formula, symmetry, system, method, remark, result
Sb4SiTe7, P-3m1, -, r²SCAN+rVV10, -, electron density of states mass 1.7 m_e; effective density of conduction states at 300 K 5.5e+19 per cm³; distance to the next conduction band 0.00 eV; hole mass 0.083 m_e; hole density of states mass 0.093 m_e; effective density of valence states at 300 K 7.1e+17 per cm³
CrSbF4, Pmn21, -, r²SCAN+U, -, quadrupole coupling size (Sb) 1035 MHz; highest NQR line (Sb) 303 MHz
MoFe2B4, Immm, "(001) surface, outermost layer Fe, subsurface B", r²SCAN, -, tensile surface stress averaged over directions 2.4 N/m
Hf2MoGa, P4/mmm, -, r²SCAN, -, mean Bader charge (Hf) 1.14 e; mean Bader charge (Mo) -1.15 e; mean Bader charge (Ga) -1.13 e
Im-3m Cr(110) on Fd-3m MgAl2O4(110), -, -, r²SCAN+rVV10, -, shortest distance across 1.97 Å; interface dipole 1.25 eV
TaGeNi12Ga2, I4/mmm, (001) plane strained biaxially by -4.5%, PBEsol, -, "density of states within about 0.4 eV of the Fermi level 0.725 states/eV per atom; energy relative to the unstrained cell 41.29 meV/atom; mean in-plane stress, positive in tension -14.89 GPa"
TiSn15O32, Fmmm, -, r²SCANh, -, magnetic moment 0.00 μB per atom
Dion–Jacobson layered perovskite rubidium calcium niobate, -, electrons in the conduction band, r²SCAN + SOC, -, "highest power factor over relaxation time (with a coefficient of at least 100 microvolt per K, 300 K) 5.2 ×10¹⁰ W/(m K² s)"
Co5Cu, P-6m2, -, PBEsol, -, density 9.424 g/cm³; mean distance to the nearest neighbour 2.421 Å; lattice constant a 2.461 Å; lattice constant c 12.04 Å; mean distance from the Co site to its 12 nearest neighbours 2.453 Å
Sr5Ge2N6, C2/c, point defect Sb(Ge), r²SCAN with HSE06 band edges, further charges may be stable, transition level above valence band (+1/-1) 2.07 eV; transition level below conduction band (+1/-1) 0.44 eV
SiB3O6, Pa-3, -, r²SCAN, -, volume 15.1 Å³ per atom
fcc platinum, -, "point defect Sn(Pt), site fraction 1/27", HSE06, doubtful: it includes the strain energy of another functional's geometry, substitution energy -2.10 eV
Zr13Ti2, P-1, -, r²SCAN, "metallic, and in good metals electrons carry most of the heat", bulk over shear modulus 1.95; longitudinal sound speed 5.12 km/s; transverse sound speed 2.83 km/s; mean sound speed 3.15 km/s; Debye temperature 333 K; minimum lattice thermal conductivity 0.75 W/(m K)
NbGaN2, P3m1, -, HSE06, without LO-TO splitting, highest zone-center phonon 634 cm⁻¹
Bi4MnSe7, C2/m, -, r²SCAN+rVV10, -, "sizes of spin moments (with spin-orbit coupling, Mn) 4.32 μB"
LaScIn, P4/nmm, -, r²SCAN, -, volume 30.1 Å³ per atom